First-principles data

crystal	symmetry	theory	remark	result
NiTb3Ge2	Pnma, #62	r²SCAN	-	C11 151 GPa; C12 55.7 GPa; C13 52.0 GPa; C22 144 GPa; C23 63.8 GPa; C33 104 GPa
Li2C6H4O8S2·2H2O	P-1, #2	r²SCAN+rVV10	-	C24 6.0 GPa; C25 -3.7 GPa; C26 -4.5 GPa; C34 -0.3 GPa; C35 -20.6 GPa; C36 -4.2 GPa
Co2TiB4	Immm, #71	r²SCAN	-	C44 232 GPa; C55 210 GPa; C66 208 GPa
PtLa6P2S3	C2/m, #12	r²SCAN+rVV10	-	C11 134 GPa; C12 46.9 GPa; C13 47.2 GPa; C22 128 GPa; C23 69.4 GPa; C33 125 GPa
ScInTeO6	P-31c	r²SCAN	-	C11 303 GPa; C12 140 GPa; C13 107 GPa; C33 195 GPa; C44 78.8 GPa; C15 0.1 GPa
MgAgLaTe3	P21/m, #11	r²SCAN+rVV10	-	C46 -0.7 GPa
WMnCa2N4	Pmn21, #31	r²SCAN	-	C11 165 GPa; C12 78.9 GPa; C13 75.6 GPa; C22 160 GPa; C23 88.8 GPa; C33 114 GPa
YBaBS4	P21/m, #11	r²SCAN	elastically unstable	C46 -4.6 GPa